Simulation summary

According to DFT (PBEsol), AlGe10Si (P1) (pair in the close arrangement) (remark: doubtful) has a binding energy Eb of the defect pair (negative for attraction) of 0.510 eV.

At the PBEsol+DMFT at 600 K with a fixed double counting level, CrVAs2 (Pnnm) (double counting: fixed, kelvin: 600) shows a proportion of states on the magnetic ions at the poorer edge of the DMFT band gap, defined as 0 if the gap is absent or set by a broad band of 0.0 %.